Calculated properties

Crystal; Space group; Case; Method; Result; measured
InGaZnO4; P2/m; Ga on Zn's site next to W on In's site, an ordered alloy; HSE06; "pair binding energy for Ga_Zn⁺ + W_In²⁺ → (Ga_Zn-W_In)³⁺ (> 0 is attractive) -0.61 eV; pair binding energy for Ga_Zn⁺ + W_In⁺ → (Ga_Zn-W_In)²⁺ (> 0 is attractive) -0.35 eV"; -
Ni₇Yb₂; R-3m, No. 166; -; r2SCAN; N(E_F) with SOC 2.20 per eV per atom; -
IrCa₄Sr; Immm, No. 71; -; r2SCAN; "Ir 5d orbital occupancy per atom 8.7; iridium 5d band centre (filled states only, Fermi level at zero) -2.18 eV"; -
Mg3ZnS4; Pmn21; -; r2SCAN; "G 23 GPa; modulus of elasticity in tension 62 GPa"; -
InSr₃O; Pm-3m, No. 221; point defect Ga_In, 1/8 substitution; PET-OMat-S (machine-learned potential); ΔE_sub 0.4 eV; -
DyNiP; P63/mmc; -; r2SCAN; ρλ product along the least favorable axis 19.3 ×10⁻¹⁶ Ω m²; -
Sr₂CuAs₂O₈; C2/m, No. 12; -; r2SCAN; heat of formation -2.0 eV/atom; -
Sr2SnO4; Cmce; -1% biaxial strain in the (100) plane; r2SCAN; volume 15 Å³/atom; -
YAu2(SO4)4; C2/m; -; r2SCAN; "highest lattice vibrational frequency 1323 cm⁻¹; maximum ω_LO(Γ) 1282 cm⁻¹; mean phonon frequency 498 cm⁻¹; Debye temperature from the first moment of the phonon density of states 956 K; largest phonon band gap 195 cm⁻¹; ZPVE 92.7 meV per atom"; -
Nb₂Hf₂CN₂; Imm2, No. 44; -; PBEsol; θ_D from the mean sound velocity 515.1 K; -
Fm-3m KBr(110) on I-42d CuGaSe2(110); -; -; r²SCAN+rVV10 with HSE06 band edges; "valence band offset ΔE_v (positive if lower in the substrate) -2.81 eV; conduction band offset ΔE_c (positive if lower in the substrate) 1.34 eV"; -
GaCo₂Mg₂; P4/mbm, No. 127; -; r2SCAN; ρλ product along the least favorable axis 660 ×10⁻¹⁶ Ω m²; -
D03-ordered triiron aluminide; -; -; vdW-DF-cx; local spin moment on Fe 2.38 Bohr magnetons; ordered moment = 1.46 μB (for Fe, Fe II site, average)
Zr2Co2Si; Cmmm; -; r2SCAN; maximum spin moment within an atomic sphere 1.03 Bohr magnetons; -
C2/m GaTe(20-1) on P-4m2 AlInAs2(001) [zincblende (100)]; -; -; r²SCAN+rVV10; "work of separation 0.23 J m-2; shortest interatomic distance across the interface 3.41 angstrom; interface dipole Δ -0.31 eV"; -
Pt₇Co₅; Cm, No. 8; -; r2SCAN; calculated E_g^SOC 0.00 eV; -